We ran PBEsol+DMFT on Ba₂Co₃Pb₄Rh₃ (P6/mmm, #191) (2 + 2 superlattice) and found that its highest long-lived on-site d-electron moment in the paramagnetic (PM) phase is 0.687 μ_B, its largest instantaneous d-electron local moment is 1.455 μ_B and its m*/m_band is 2.329.